DFT results

compound, symmetry, system, functional, remark, result
AgHf, P4/nmm, -, r²SCAN, -, computed energy gap 0.0 eV
ErPt2Si, Pnma, -, r²SCAN, -, avg. Bader vol. (Er) 14.2 Å³; avg. Bader vol. (Pt) 21.4 Å³; avg. Bader vol. (Si) 11.4 Å³
AsRhZr, F-43m, -, r2SCAN shifted to the HSE06 gap, -, n∞ 3.82; ion-clamped dielectric constant 14.6; refractive index at a wavelength of 589 nm 4.69; photon energy at which the direct absorption coefficient reaches 1 μm⁻¹ 1.98 eV; computed absorption onset relative to the band gap 0.26 eV; photon energy at which the direct absorption coefficient reaches 10 μm⁻¹ 2.36 eV
(010)-oriented CdCl4Na2 surface, Pbam, "Cl-terminated, with Cd beneath, from the bulk band edges", HSE06, -, surface electron affinity 3.2 eV
AuBa6P2, C2/m, -, r2SCAN+rVV10, -, V/N 48 Å^3/atom
a-SiO2/Ga3Hf interface, -, -, r2SCAN with HSE06 band edges, a learned potential made the glass; doubtful, ΦBp 4.85 eV
NbO3Tl, R-3, -, r2SCAN+rVV10, -, E_hull 18 meV per atom; E_coh 5.88 eV/atom; calculated density 6.92 g/cm^3; heat of formation with spin-orbit effects included -2.308 eV/atom
vanadium carbide (001) (rock salt structure) covered by copper(001), -, -, r2SCAN+rVV10, -, work of interfacial separation per unit area 2.45 J m⁻²; work of adhesion (capped at twice the metal surface energy) 2.45 J m⁻²; wetting angle θ 77.8 degrees; separation between the metal and substrate slabs 1.98 Å
Sr5Zr3F22, P21212, -, r²SCAN, -, hole Fröhlich parameter αh 22.4; mean polar LO phonon energy 47 meV
L11 PtAg, R-3m, "(10-11) surface, ending in Pt over Ag", r²SCAN, -, workfunction 5.2 eV
CoGa2La8, C2/m, -, r²SCAN, -, "plasma frequency ωp 2.12 eV; root mean square (RMS) electron velocity on the Fermi surface 2.57 ×10⁵ m/s; product of electrical resistivity ρ and carrier mean free path λ 29.9 ×10⁻¹⁶ Ω m²; ħω_p,min 1.72 eV; maximum plasma frequency 2.40 eV; ρλ along the most favorable axis 23.5 ×10⁻¹⁶ Ω m²"
In4MgSr5, P4/mmm, -, r²SCAN, "metallic, and in good metals electrons carry most of the heat", "Pugh's ductility index (B/G) 1.58; longitudinal sound velocity vL 3.41 km s⁻¹; transverse wave speed cT 2.00 km s⁻¹; mean acoustic wave velocity 2.22 km s⁻¹; Debye temperature 203 K; κL,min 0.39 W/(m K)"